| formula | space group | functional | constant-volume heat capacity at 50 K [J/(mol K)] | constant-volume heat capacity at 100 K [J/(mol K)] | constant-volume heat capacity at 200 K [J/(mol K)] | constant-volume heat capacity at 298 K [J/(mol K)] | constant-volume heat capacity at 600 K [J/(mol K)] | constant-volume heat capacity at 1000 K [J/(mol K)] |
|---|---|---|---|---|---|---|---|---|
| strontium copper sulfide (Sr2Cu2S3) | C2/m | DFT-r2SCAN | 56.7 | 112.0 | 152.6 | 163.8 | 171.5 | 173.6 |
| C8H20Cu3N2O14P4 | P-1 | r²SCAN+rVV10 | 87 | 214 | 408 | 546 | 842 | 1025 |
| Mn5Fe intermetallic | Cmmm | DFT-r2SCAN | 28.8 | 85.2 | 127.8 | 139.2 | 147.0 | 148.8 |
| lead lanthanum vanadium oxide (PbLa3VO8) | Cmcm | DFT-r2SCAN | 62 | 138 | 225 | 264 | 306 | 317 |
| cesium titanium bromide (Cs3Ti2Br9) | Cmc2_1 | r²SCAN+U+rVV10 | 199 | 283 | 328 | 339 | 347 | 349 |
| FeBa2O3F | P4/nmm | r²SCAN+U | 35.0 | 83.3 | 132.3 | 151.9 | 168.0 | 172.2 |
| strontium calcium bismuth oxide (Sr2Ca2Bi2O) | I4/mmm | r²SCAN+rVV10 | 70.7 | 123.2 | 156.8 | 165.9 | 172.2 | 173.6 |
| lanthanum oxysulfate (La2O2(SO4)) | C2/c | DFT-r2SCAN | 34.2 | 80.1 | 133.2 | 162.9 | 200.7 | 215.1 |